Simulation summary

PBE+U gives VMnNaO$_{5}$ in Pmn2$_{1}$ a volume of the unit cell of 209.1 Å³, a number of atoms in the cell of 16 and a volume per atom of 13.07 Å³. GGA-PBEsol predicts that antiperovskite Co$_{4}$N has a conventional cell volume (Z = 1) of 49.43 Å³.